Computed values

We ran rev-vdW-DF2 on rhombohedral Pm₂BiI₂ [No. 166] and found that its energy of formation is -1.22 eV/atom. When tetragonal CsK₂NbO₄ [No. 121] is calculated with DFT-r2SCAN, the field gradient Vzz (Cs) is -5.04 ×10²¹ V/m², the field gradient's asymmetry (Cs) is 0.00, the quadrupole coupling size (Cs) is 0.418 MHz, the highest NQR line (Cs) is 0.090 MHz, the field gradient Vzz (K) is 4.38 ×10²¹ V/m² and the field gradient's asymmetry (K) is 0.00.